NbTe3 in Cmcm, No. 63 by r²SCAN+D4, harmonic, at constant volume -> harmonic heat capacity at 298 K by r2SCAN 96.4 J/(mol K)
BiTiNbO6 in P1, No. 1 by r²SCAN -> vibrational entropy (50 K) 16.2 J/(mol K), vibrational entropy (100 K) 52.2 J/(mol K), vibrational entropy (200 K) 126.9 J/(mol K), vibrational entropy (298 K) 189.9 J/(mol K), vibrational entropy (600 K) 324.9 J/(mol K), vibrational entropy (1000 K) 433.8 J/(mol K)
TiMnSb in P4/nmm, (001) surface, 12.1 Å film by PBEsol+DMFT (remark: doubtful: the k-mesh, or the interpolation on it, may be too coarse) -> electronic heat capacity coefficient γ 3.960 mJ/(mol K²)
La6Au2Zn in Immm, No. 71 by r²SCAN -> energy above hull 62 meV/atom, cohesive energy 3.98 eV/atom, states at Fermi level 1.23 per eV per atom, unenhanced Sommerfeld coefficient 26.01 mJ/(mol K²), density 7.67 g/cm³, formation energy with spin-orbit coupling -0.457 eV/atom
TiAuP in Pm, No. 6 by PET-MAD, harmonic, at constant volume, on a structure that the potential relaxed and DFT didn't -> harmonic heat capacity at 298 K by a learned potential 67.5 J/(mol K)
RhCo in I41/amd, No. 141, (100)-oriented surface, film thickness 5.4 Å by PBEsol+DMFT -> electronic heat capacity coefficient γ 30.48 mJ/(mol K²)
Ta4Ga2CN in P-3m1, No. 164 by r²SCAN -> energy above hull 89 meV/atom, cohesive energy 6.86 eV/atom, states at Fermi level 0.28 per eV per atom, unenhanced Sommerfeld coefficient 5.28 mJ/(mol K²), density 13.29 g/cm³, formation energy with spin-orbit coupling -0.622 eV/atom
Cu4FeS4 in I-42m by r²SCAN -> energy above hull 3 meV/atom, cohesive energy 3.95 eV/atom, states at Fermi level 0.30 per eV per atom, unenhanced Sommerfeld coefficient 6.48 mJ/(mol K²), density 4.86 g/cm³
CaYPd in I4mm, No. 107 by r²SCAN -> energy above hull 100 meV/atom, cohesive energy 3.95 eV/atom, states at Fermi level 0.73 per eV per atom, unenhanced Sommerfeld coefficient 5.19 mJ/(mol K²), density 4.77 g/cm³
SrAgSi in I-4m2, No. 119 by r²SCAN -> energy above hull 88 meV/atom, cohesive energy 3.47 eV/atom, states at Fermi level 0.74 per eV per atom, unenhanced Sommerfeld coefficient 5.22 mJ/(mol K²), density 4.92 g/cm³
YPS4 in I41/acd, No. 142 by r²SCAN -> isochoric heat capacity (50 K) 33.0 J/(mol K), isochoric heat capacity (100 K) 72.6 J/(mol K), isochoric heat capacity (200 K) 111.6 J/(mol K), isochoric heat capacity (298 K) 128.4 J/(mol K), isochoric heat capacity (600 K) 143.4 J/(mol K), isochoric heat capacity (1000 K) 147.0 J/(mol K)
Ni2Si in Fm-3m, on the lattice of Ir2Si by PBEsol+DMFT -> electronic heat capacity coefficient γ 9.036 mJ/(mol K²)
KCdSb in P4/nmm, No. 129 by PET-OMAD-S (machine-learned potential) -> lowest optical phonon at the zone centre (negative if imaginary) 40.62 cm⁻¹, mean linear thermal expansion coefficient at 300 K 29.32 10⁻⁶/K, thermal expansion coefficient across the c axis at 300 K 31.70 10⁻⁶/K, thermal expansion coefficient along the c axis at 300 K 24.58 10⁻⁶/K, mean Grüneisen parameter at 300 K 1.512, heat capacity at constant pressure at 300 K 76.38 J/(mol K)
YFe2C6 in P-31m, No. 162 by PBEsol+DMFT -> electronic heat capacity coefficient γ 23.274 mJ/(mol K²)
Sc3Mg3PdAu2 in P-62m, No. 189 by r²SCAN -> energy above hull 17 meV/atom, cohesive energy 3.76 eV/atom, states at Fermi level 0.95 per eV per atom, unenhanced Sommerfeld coefficient 20.07 mJ/(mol K²), density 6.61 g/cm³, formation energy with spin-orbit coupling -0.660 eV/atom
Ca12Ni6Ga in Im-3, No. 204 by r²SCAN -> energy above hull 92 meV/atom, cohesive energy 2.99 eV/atom, states at Fermi level 0.49 per eV per atom, unenhanced Sommerfeld coefficient 21.8 mJ/(mol K²), density 2.98 g/cm³
ScFe4B4 in P42/n, No. 86 by r²SCAN -> energy above hull 131 meV/atom, cohesive energy 5.60 eV/atom, states at Fermi level 0.38 per eV per atom, unenhanced Sommerfeld coefficient 8.10 mJ/(mol K²), density 5.72 g/cm³
Ti2CrIr2CuGa2 in P-4m2, No. 115, ε = +1.5% along [100], all other strain components zero by PBEsol+DMFT -> electronic heat capacity coefficient γ 44.728 mJ/(mol K²)
InSe2O5F in C2221, No. 20 by r²SCAN -> isochoric heat capacity (50 K) 41.4 J/(mol K), isochoric heat capacity (100 K) 87.3 J/(mol K), isochoric heat capacity (200 K) 144.9 J/(mol K), isochoric heat capacity (298 K) 174.6 J/(mol K), isochoric heat capacity (600 K) 207.9 J/(mol K), isochoric heat capacity (1000 K) 217.8 J/(mol K)
InRuO4 in P21/c by PET-OMat, harmonic, on a structure that the potential relaxed and DFT didn't -> ratio of the lowest phonon gap's upper edge to its lower (1 if there is no gap) by a learned potential 1.03, zero-point energy by a learned potential 63.1 meV per atom, vibrational entropy at 298 K by a learned potential 119.4 J/(mol K)
ZnNiP in I4/mmm, No. 139, lattice fixed to that of MgNiP by PBEsol+DMFT -> electronic heat capacity coefficient γ 2.391 mJ/(mol K²)
melt-quenched amorphous Si0.44Ta0.32Zr0.24O2.16 by r²SCAN+rVV10 (remark: a learned potential made the glass) -> vibrational entropy at 300 K 2.10 k_B per atom, zero-point energy 84.9 meV/atom
CoRh4Ga3 in Pmmm by r²SCAN -> energy above hull 16 meV/atom, cohesive energy 4.94 eV/atom, states at Fermi level 0.29 per eV per atom, unenhanced Sommerfeld coefficient 5.52 mJ/(mol K²), density 10.57 g/cm³
Y2In in P-62m by r²SCAN -> energy above hull 11 meV/atom, cohesive energy 4.03 eV/atom, states at Fermi level 0.63 per eV per atom, unenhanced Sommerfeld coefficient 4.47 mJ/(mol K²), density 5.47 g/cm³